Calculated properties

r2SCAN gives GaKGe (P6̄m2) a convex hull distance ΔE_hull of 0.0 meV/atom, a cohesive energy per atom of 2.81 eV per atom and a D_calc of 3.59 g/cm³.

r2SCAN predicts that RbLi2Mg2F7 (I4/mmm) has a convex hull distance ΔE_hull of 16 meV/atom, a cohesive energy per atom of 4.60 eV per atom and a D_calc of 3.49 g/cm³.

r2SCAN+U predicts that GaFe₂Li₃O₆ (P3̄m1) has a convex hull distance ΔE_hull of 32 meV/atom and a D_calc of 4.57 g/cm³.

r2SCAN+U gives NpPaO₄ (R3̄m) a convex hull distance ΔE_hull of 0.0 meV/atom and a D_calc of 10.65 g/cm³.

r2SCAN gives GdSrSi₄N₇ (P6₃mc) a convex hull distance ΔE_hull of 26 meV/atom, a cohesive energy per atom of 5.89 eV per atom and a D_calc of 4.84 g/cm³.

r2SCAN predicts that MgCs₂H₄ (Pnma) has a convex hull distance ΔE_hull of 6 meV/atom, a cohesive energy per atom of 2.10 eV per atom and a D_calc of 2.99 g/cm³.

r2SCAN predicts that Be₄KSbO₇ (P6₃mc) has a convex hull distance ΔE_hull of 0.0 meV/atom, a cohesive energy per atom of 5.50 eV per atom, a D_calc of 4.42 g/cm³ and a SOC-corrected formation energy of -2.539 eV per atom.

r2SCAN gives Ac2CuO4 (I4/mmm) a convex hull distance ΔE_hull of 0.0 meV/atom, a cohesive energy per atom of 6.02 eV per atom, a D_calc of 9.46 g/cm³ and a SOC-corrected formation energy of -2.824 eV per atom.